Simulation summary

BaYCuO3 in P21/m, no. 11; r2SCAN; unit cell volume (12 atoms) 198.7 Å³; volume per atom 16.56 Å³
CsGaSbH in P3m1, no. 156; PBEsol; volume of the conventional unit cell 109.2 Å³; number of formula units Z 1
Rb2LiAlSb2 in Ibam; r²SCAN+rVV10; conventional cell volume 761.8 Å³; number of atoms in the cell 24; volume per atom 31.74 Å³
Ni5Pt2 in C2/m, no. 12; r2SCAN; unit cell volume (14 atoms) 168.8 Å³
BSiPN4 in R3; r²SCAN+D4; unit cell volume (hexagonal axes, Z = 3) 244.7 Å³
arsenic triselenide in Pnma, no. 62; CHGNet 0.3.0+D3(BJ) (machine-learned potential); unit cell volume 463.5 Å³; number of formula units Z 4
AgHF3 in Pnma, no. 62; r2SCAN; unit cell volume 237.6 Å³; number of atoms in the cell 20
titanium dioxide in P42/nmc, no. 137; PBE+U; volume of the unit cell 61.42 Å³; number of atoms in the cell 6
SrInVO4 in I4mm, no. 107; PBEsol; unit-cell volume 180.7 Å³; number of formula units Z 2
Cu2MgMn3O8 in P4332, no. 212; r²SCAN+U; cell volume 571.2 Å³; number of formula units Z 4; volume per atom 10.20 Å³
PtNiSi2 in P4mm, no. 99; LDA; conventional cell volume (4 atoms) 51.06 Å³; volume per atom 12.76 Å³
Cu2HgSiS4 in I-42m; r2SCAN; unit cell volume (Z = 2) 307.3 Å³